Within r²SCAN, a neutral O interstitial in CsKS (P4/nmm) (24-atom cell) is found to have a largest displacement of a host atom of 0.184 Å.
Within r²SCAN, a neutral O interstitial in ScInAl6N8 (P3m1) (48-atom cell) is found to have a largest displacement of a host atom of 0.875 Å.
Within r²SCAN+rVV10, neutral Cu at an interstitial site in monoclinic Pb₄SnS₅ (No. 12) (30-atom cell) is found to have a largest displacement of a host atom of 0.334 Å.
Neutral C at an interstitial site in monoclinic Zr₄NiS₈ (No. 12) (26-atom cell) was studied in r²SCAN, where its largest displacement of a host atom equals 0.469 Å.
Neutral C at an interstitial site in tetragonal Zr₂Ru₃In (No. 123) (24-atom cell) was studied in r²SCAN, where its largest displacement of a host atom equals 0.209 Å.
A neutral F interstitial in trigonal RbNaPtF₆ (No. 149) (27-atom cell) was studied in r²SCAN, where its largest displacement of a host atom equals 0.628 Å.
Within PBEsol, a neutral Cl vacancy defect (site 1 of 3) in monoclinic BaGdCl₅ (No. 15) (28-atom cell) is found to have a largest displacement of a host atom of 0.357 Å.
Neutral Cl at an interstitial site in cubic Cu₃AsS₄ (No. 215) (32-atom cell) was studied in r²SCAN, where its largest displacement of a host atom equals 2.640 Å.